formula & symmetry & system & theory & result \\
\hline
boron nitride & P$\bar{6}$m2 & 2D sheet, 2 monolayers & rev-vdW-DF2 & cleavage energy E$_{cl}$ 0.38 J/m² \\
ordered Zr$_{0.25}$Ti$_{0.75}$O$_2$ & Cm & +3% biaxial strain in (010), no Poisson relaxation & PBEsol & theoretical minimum direct energy gap 2.755 eV \\